{"formula": "chalcopyrite cadmium tin phosphide", "sg": "No. 122", "xc": "HISS", "cell volume [Å³]": 400.6, "number of formula units Z": 4}
{"formula": "NiB2", "sg": "Pmmn", "xc": "LDA", "volume of the unit cell [Å³]": 45.54, "number of formula units Z": 2, "volume per atom [Å³]": 7.590}
{"formula": "Sn2Ge5Si5", "sg": "P3m1", "xc": "MACE-MPA-0 (machine-learned potential)", "unit cell volume (Z = 1) [Å³]": 286.3}
{"formula": "Al3GaSbAs3", "sg": "No. 160", "xc": "GFN1-xTB (tight binding)", "volume of the unit cell (hexagonal axes) [Å³]": 556.2, "number of atoms in the cell": 24}
{"formula": "Ag2CdGeS3Te", "sg": "No. 1", "xc": "PBEsol", "cell volume V (Z = 2) [Å³]": 385.6, "volume per atom [Å³]": 24.10}
{"formula": "BiInSe2", "sg": "R3m", "xc": "SevenNet-l3i5 (machine-learned potential)", "volume of the unit cell (hexagonal axes, 12 atoms) [Å³]": 373.2}
{"formula": "Ga7Ti2V7O32", "sg": "No. 1", "xc": "r2SCAN", "conventional cell volume (Z = 1) [Å³]": 471.4, "volume per atom [Å³]": 9.820}
{"formula": "Tl6Se2S", "sg": "No. 148", "xc": "HSE06+D3", "unit cell volume (hexagonal axes) [Å³]": 806.8, "number of atoms in the cell": 27}